formula, space group, system, theory, remark, result
CaTiTeO₆, "P312, no. 149", -, DFT (r2SCAN), -, mean on-site interatomic force constant (IFC) for Ca 101 N/m; mean on-site interatomic force constant (IFC) for Ti 356 N/m; mean on-site interatomic force constant (IFC) for Te 750 N/m; mean on-site interatomic force constant (IFC) for O 233 N/m
In₈AlGaAs₁₀, "Cm, no. 8", +1% uniaxial strain along [010], DFT (LDA), -, theoretical VBM–CBM gap 0.0 eV
Ba₃Sc₄O₉, "R3̄m, no. 166", -, PBE0, -, theoretical min. direct gap 6.02 eV; theoretical energy gap including spin-orbit interaction 5.71 eV; mass density 5.33 g/cm3; energy relative to competing phases -10 meV/atom
MnTiSnO₆, "P4₂nm, no. 102", -, r2SCAN+U and HSE06, signs depend on the cell's orientation, piezoelectric coefficient e15 -0.16 C/m2; piezoelectric coefficient e31 -0.10 C/m2; piezoelectric coefficient e33 -0.02 C/m2